Simulation summary

Crystal & Space group & Method & Result \\
\hline
La3YTi2O10 & Pm & r2SCAN & cell volume 238.7 Å³; number of formula units Z 1 \\
AlSbBr6 & C2/m & r2SCAN+D4 & unit cell volume (32 atoms) 1128 Å³ \\